Calculated properties

Formula, Space group, System, Functional, Remark, Result
SrAu2SnSe4, I222, -, PET-MAD-S 1.6 (machine-learned potential), doubtful: it relaxed to a cell whose proportions differ from the given one's by over 8%, volume 27.9 Å³ per atom
ZrCrP, Pnma, -, HISS, -, magnetic moment 0.00 μB per atom
ScAuIn, P63/mmc, -, DFT (r2SCAN), -, "electrons per atom (filled shells, In 5p) 2.5; band centre from the Fermi level (filled shells, In 5p) -3.37 eV"
Ga4NP2As, Cm, "Te replacing P (site 2 of 2), 1 in every 8 substituted", DFT (r2SCAN), -, substitution energy 1.25 eV